Simulation summary

Fm-3m MgO(100) on I4/mmm Ca2ZnN2(001) was studied in r²SCAN+rVV10 with HSE06 band edges, where its hole barrier from the film into the substrate equals -2.96 eV and its electron barrier from the substrate into the film equals 2.14 eV.